Calculated properties

crystal  space group  functional  remark  result  measured
3R-NbS2  R3m  r2SCAN+rVV10  -  E above hull 0.0 meV atom⁻¹; crystal density 4.40 g cm⁻³  density 4.4 g/cm³ (rhombohedral, 298 K)
Cl4KRu  P-1  r2SCAN+rVV10  -  E above hull 19 meV atom⁻¹; E_coh per atom 3.47 eV atom⁻¹; crystal density 3.20 g cm⁻³  -
Se2SrTe  P1  r2SCAN+rVV10  -  E above hull 68 meV atom⁻¹; E_coh per atom 3.61 eV atom⁻¹; crystal density 5.22 g cm⁻³; ΔE_f with SOC -1.147 eV atom⁻¹  -
Br5MnSrTl  C2/c  r2SCAN+U+rVV10  -  E above hull 90 meV atom⁻¹; crystal density 4.31 g cm⁻³; ΔE_f with SOC -1.519 eV atom⁻¹  -
Cs2TlSb  P21/m  r2SCAN+rVV10  -  E above hull 23 meV atom⁻¹; E_coh per atom 2.15 eV atom⁻¹; crystal density 5.13 g cm⁻³; ΔE_f with SOC -0.488 eV atom⁻¹  -
As2Si  Pnma  r2SCAN+rVV10  -  E above hull 87 meV atom⁻¹; E_coh per atom 3.66 eV atom⁻¹; crystal density 4.20 g cm⁻³  As2Si (Pbam): density 4.3 g/cm³
NiTeO4  P2/m  r2SCAN+U+rVV10  -  E above hull 159 meV atom⁻¹; crystal density 5.83 g cm⁻³; ΔE_f with SOC -1.051 eV atom⁻¹  -
PbPoSeSn  R3m  r2SCAN+rVV10  -  E above hull 36 meV atom⁻¹; E_coh per atom 3.30 eV atom⁻¹; crystal density 8.08 g cm⁻³; ΔE_f with SOC -0.294 eV atom⁻¹  -
CaCl6Rb4  R-3c  r2SCAN+rVV10  -  E above hull 0.0 meV atom⁻¹; E_coh per atom 3.67 eV atom⁻¹; crystal density 2.82 g cm⁻³  -
CuFe2S4  R3m  DFT-r2SCAN  -  E above hull 88 meV atom⁻¹; E_coh per atom 4.02 eV atom⁻¹; crystal density 4.63 g cm⁻³  -
C15H15ClF3NO3S  P-1  r2SCAN+rVV10  -  E above hull 281 meV atom⁻¹; E_coh per atom 4.76 eV atom⁻¹; crystal density 1.56 g cm⁻³  -
F4OPbTi  Pbcm  r2SCAN+rVV10  -  E above hull 0.0 meV atom⁻¹; E_coh per atom 5.27 eV atom⁻¹; crystal density 6.31 g cm⁻³; ΔE_f with SOC -3.155 eV atom⁻¹  -
CdIn2Cl4  Pbam  r2SCAN+rVV10  -  E above hull 10 meV atom⁻¹; E_coh per atom 2.88 eV atom⁻¹; crystal density 4.16 g cm⁻³  -
Cu2AlBS4  I-4  DFT-r2SCAN  -  E above hull 12 meV atom⁻¹; E_coh per atom 4.37 eV atom⁻¹; crystal density 3.77 g cm⁻³  -
LaO12Sc4Y3  Pm  DFT-r2SCAN  -  E above hull 20 meV atom⁻¹; E_coh per atom 7.16 eV atom⁻¹; crystal density 5.15 g cm⁻³  -
LaN3V  P1  DFT-r2SCAN  -  E above hull 80 meV atom⁻¹; E_coh per atom 5.82 eV atom⁻¹; crystal density 5.33 g cm⁻³  -
Rb3VO3S  R3c  r2SCAN+rVV10  -  E above hull 22 meV atom⁻¹; E_coh per atom 4.55 eV atom⁻¹; crystal density 3.39 g cm⁻³  -
NiSiF6·6H2O  R-3  r2SCAN+U+rVV10  -  E above hull 0.0 meV atom⁻¹; crystal density 2.32 g cm⁻³  density 2.134 g/cm³ (trigonal)
FSY  C2/m  DFT-r2SCAN  -  E above hull 70 meV atom⁻¹; E_coh per atom 5.93 eV atom⁻¹; crystal density 3.99 g cm⁻³  FSY (hexagonal β, P63/mmc): density 3.93 g/cm³ (293 K, directly measured, not X-ray, direct density measurement)
B3HoLi6O9  P2_1/c  DFT-r2SCAN  4f levels left out  E above hull 2 meV atom⁻¹; crystal density 3.43 g cm⁻³  -
paraelectric K2O4Se  -  DFT-r2SCAN  -  E above hull 0.0 meV atom⁻¹; E_coh per atom 3.78 eV atom⁻¹; crystal density 3.10 g cm⁻³  density 3.052 g/cm³ (single crystal, X-ray density, X-ray diffraction)
BaLi3MnN3  R-3  DFT-r2SCAN  -  E above hull 25 meV atom⁻¹; E_coh per atom 3.74 eV atom⁻¹; crystal density 4.19 g cm⁻³  -
GaS9SbTb4  Aea2  DFT-r2SCAN  4f levels left out  E above hull 0.0 meV atom⁻¹; crystal density 5.57 g cm⁻³; ΔE_f with SOC -1.806 eV atom⁻¹  density 5.629 g/cm³ (orthorhombic, calculated from X-ray cell)
IBr2  P-1  r2SCAN+rVV10  -  E above hull 5 meV atom⁻¹; E_coh per atom 1.52 eV atom⁻¹; crystal density 4.35 g cm⁻³; ΔE_f with SOC -0.049 eV atom⁻¹  -
Gd4N2Se2S  C2/m  DFT-r2SCAN  -  E above hull 0.0 meV atom⁻¹; E_coh per atom 5.84 eV atom⁻¹; crystal density 6.81 g cm⁻³  -
C28H28N2Ni2O14  P-1  r2SCAN+rVV10  -  E above hull 176 meV atom⁻¹; E_coh per atom 5.05 eV atom⁻¹; crystal density 1.83 g cm⁻³  -
AlCsK2O3  C2/m  DFT-r2SCAN  -  E above hull 3 meV atom⁻¹; E_coh per atom 4.21 eV atom⁻¹; crystal density 3.60 g cm⁻³  -
ClEuF  P4/nmm  DFT-r2SCAN  -  E above hull 0.0 meV atom⁻¹; E_coh per atom 4.95 eV atom⁻¹; crystal density 5.88 g cm⁻³  -
C4Co3O12Pb  R32  r2SCAN+U  -  E above hull 34 meV atom⁻¹; crystal density 4.83 g cm⁻³; ΔE_f with SOC -1.486 eV atom⁻¹  -
TlAgAcBr5  C2/c  r2SCAN+rVV10  -  E above hull 120 meV atom⁻¹; E_coh per atom 3.53 eV atom⁻¹; crystal density 5.47 g cm⁻³; ΔE_f with SOC -1.403 eV atom⁻¹  -
K2Li2PaS4  C2/m  DFT-r2SCAN  -  E above hull 9 meV atom⁻¹; E_coh per atom 4.27 eV atom⁻¹; crystal density 3.50 g cm⁻³; ΔE_f with SOC -1.704 eV atom⁻¹  -
Cu3F6Ni  C2/m  r2SCAN+U  -  E above hull 154 meV atom⁻¹; crystal density 4.49 g cm⁻³  -